Calculated properties

- Te2V in C2/m: r2SCAN (remark: the magnetic order is undecided) total magnetic moment per formula unit 1.31 μB
- CsAsS in R-3: r²SCAN+rVV10 total magnetic moment per formula unit 0.00 μB
- AlHf4N12VZr6 in C2: HSE06 (remark: another spin order may be lower) total magnetic moment per formula unit 2.36 μB
- NbRb3Te4 in I-43m: r²SCAN+rVV10 total magnetic moment per formula unit 0.00 μB
- Mn6RuPdN2 in P4/mmm: r2SCAN (remark: another spin order may be lower) total magnetic moment per formula unit 23.11 μB
- YFeB in P4/nmm: LDA total magnetic moment per formula unit 0.00 μB
- FGdO in Cmme: PBEsol total magnetic moment per formula unit 0.00 μB
- B4MoOs in P-6m2: r2SCAN total magnetic moment per formula unit 0.00 μB